Task: estimate the HSE06 hybrid DFT result for Fe<sub>2</sub>CoB<sub>2</sub> (P4/mbm).
Answer: average DOS within approximately ±0.2 eV of the Fermi level 0.187 states/eV per atom, spin polarization around the Fermi energy -22.14 % and maximum site-projected spin moment 2.651 μB

Q: What does r2SCAN meta-GGA give for ordered Mg<sub>0.25</sub>Cd<sub>0.75</sub>Au (Im-3m)?
A: The E<sub>f</sub> is -0.30 eV per atom.

Task: estimate the r2SCAN+U result for monoclinic KCrF<sub>3</sub>.
Answer: E<sub>f</sub> -2.87 eV per atom

Q: What does r2SCAN+D4 give for the (100) surface plane of Ba<sub>2</sub>Sr<sub>8</sub>Mg (C2/m) (8.3 Å thick film)?
A: The E<sub>vac</sub> − E<sub>F</sub> is 2.42 eV.

Task: estimate the r2SCAN meta-GGA result for YMg3Pt2 (C2/m).
Answer: ε<sub>2</sub> at 3 eV excluding the intraband (Drude) term 8.6 and ε<sub>2</sub> at 5 eV excluding the intraband (Drude) term 4.7

Q: What does HSE06 hybrid DFT give for La<sub>5</sub>O<sub>4</sub>(TeO<sub>3</sub>)<sub>2</sub>Cl<sub>3</sub> (C2/m)?
A: The calculated bandgap is 4.87 eV.

Task: estimate the r2SCAN meta-GGA result for ZrW<sub>4</sub>Mo<sub>5</sub> (P4/mmm).
Answer: reflectance (λ = 450 nm) 54 %, reflectance (λ = 550 nm) 59 %, reflectance (λ = 633 nm) 64 % and reflectance (λ = 650 nm) 64 %

Task: estimate the HSE06 hybrid DFT result for Mg5Ni3O8 (R-3m).
Answer: calculated bandgap 5.24 eV

Q: What does Boltzmann equation in the hybrid HSE06 give for Na<sub>4</sub>Cu<sub>6</sub>O<sub>5</sub> (P31c) (temperature: 300)?
A: The HSE06-BTE ⟨κ<sub>l</sub>⟩ at 300 K is 0.94 W/(m·K), the HSE06 Boltzmann-transport lattice thermal conductivity κ<sub>l</sub> along the poorest-conducting direction at 300 K is 0.91 W/(m·K), the lattice thermal conductivity anisotropy ratio κ<sub>max</sub>/κ<sub>min</sub> at 300 K (BTE, HSE06) is 1.10, the average frequency-normalised phonon broadening at 300 K at the HSE06 level is 6.8 % and the relative coherence contribution to the lattice thermal conductivity at 300 K (HSE06) is 38 %.

Q: What does r2SCAN meta-GGA give for BaInSn (P-6m2)?
A: The Fermi-level density of states g(E<sub>F</sub>) in the presence of SOC is 0.49 per eV per atom.

Task: estimate the r2SCAN with spin–orbit coupling result for hole transport in Hg<sub>2</sub>As<sub>3</sub>Br (C2/c) (remark: The undoped crystal's own electrons and holes change the coefficient by 10 μV/K or more up to 10¹⁸ per cm³ at 900 K, and the second set's often at heavier doping and lower temperature too. Those values hang on the gap, and on giving electrons and holes the same relaxation time. r2SCAN usually makes a gap too narrow. HSE06 gives these bands a gap of 1.45 eV).
Answer: 300 K Seebeck coefficient when doped to 1e+18 carriers per cubic centimeter 542 μV K⁻¹, 300 K Seebeck coefficient when doped to 1e+19 carriers per cubic centimeter 345 μV K⁻¹, 300 K Seebeck coefficient when doped to 1e+20 carriers per cubic centimeter 165 μV K⁻¹ and 300 K Seebeck coefficient when doped to 1e+21 carriers per cubic centimeter 84 μV K⁻¹

Task: estimate the HSE06 hybrid DFT result for K<sub>2</sub>Rh<sub>2</sub>NpSe<sub>6</sub> (C2/m).
Answer: calculated bandgap 1.65 eV

Q: What does PBEsol+DMFT give for cubic perovskite BaMoO3 (Pm-3m)?
A: The calculated bandgap is 0.00 eV.

Task: estimate the r2SCAN meta-GGA result for YCuSe<sub>2</sub> (Pnma).
Answer: average net Bader charge per Y atom 1.95 e, average net Bader charge per Cu atom 0.39 e and average net Bader charge per Se atom -1.17 e

Q: What does r2SCAN meta-GGA give for Ba<sub>2</sub>MgC<sub>6</sub>O<sub>6</sub>N<sub>6</sub> (R-3) (evaluated at temperature T = 600 K)?
A: The frequency at which the normalised accumulated lattice thermal conductivity for 100 nm crystallites reaches 50% is 74 cm^-1 and the frequency at which the normalised accumulated lattice thermal conductivity for 100 nm crystallites reaches 90% is 183 cm^-1.

Q: What does HSE06 with spin–orbit coupling give for CuAuTeSe<sub>3</sub> (P2<sub>1</sub>/m)?
A: The intrinsic thermopower along the most conductive direction at 300 K is -658 μV K⁻¹, the intrinsic thermopower along the most conductive direction at 600 K is -360 μV K⁻¹, the intrinsic thermopower along the most conductive direction at 900 K is -270 μV K⁻¹, the intrinsic thermopower along the second most conductive direction at 300 K is 250 μV K⁻¹, the intrinsic thermopower along the second most conductive direction at 600 K is 102 μV K⁻¹ and the intrinsic thermopower along the second most conductive direction at 900 K is 62 μV K⁻¹.